First-principles data

Na2CoCl2F2 [C2/m]
functional: r2SCAN+U
Nv at 300 K: 6.9e+20 cm^-3
energy offset ΔE to the next same-spin valence band: 0.16 eV
ΔE to VB top of opposite spin: 0.21 eV

rhombohedral Sm6TcO12 [R-3]
functional: DFT (r2SCAN)
Nv at 300 K: 1e+21 cm^-3
energy offset ΔE to the next same-spin valence band: 0.93 eV
ΔE to VB top of opposite spin: 1.01 eV

rhombohedral Ac6PuO12 [R-3]
functional: DFT (r2SCAN)
Nv at 300 K: 5.2e+20 cm^-3
energy offset ΔE to the next same-spin valence band: 0.58 eV
ΔE to VB top of opposite spin: 0.67 eV

Ba5Mn3O12Cl [P63/m]
functional: r2SCAN+U
Nv at 300 K: 3.9e+20 cm^-3
energy offset ΔE to the next same-spin valence band: 0.00 eV
ΔE to VB top of opposite spin: 0.03 eV

Ho2CuB8O16 [Pbam]
functional: DFT (r2SCAN)
Nv at 300 K: 3.1e+20 cm^-3
energy offset ΔE to the next same-spin valence band: 0.00 eV
ΔE to VB top of opposite spin: 0.30 eV

rhombohedral Cs2MnW3O12 [R-3m]
functional: r2SCAN+U
Nv at 300 K: 4.7e+20 cm^-3
energy offset ΔE to the next same-spin valence band: 0.00 eV
ΔE to VB top of opposite spin: 0.02 eV

alpha-NiMoO4 [C2/m]
functional: r2SCAN+U
Nv at 300 K: 2.3e+20 cm^-3
energy offset ΔE to the next same-spin valence band: 0.00 eV
ΔE to VB top of opposite spin: 0.34 eV

BaZnNiF7 [P21/c]
functional: r2SCAN+U
Nv at 300 K: 3.5e+20 cm^-3
energy offset ΔE to the next same-spin valence band: 0.00 eV
ΔE to VB top of opposite spin: 0.13 eV